{"formula": "MoCoRh₅Ga", "sg": "Pmmm", "xc": "r²SCAN", "mean interatomic distance between cobalt and its 12 nearest neighbouring atoms [Å]": 2.652}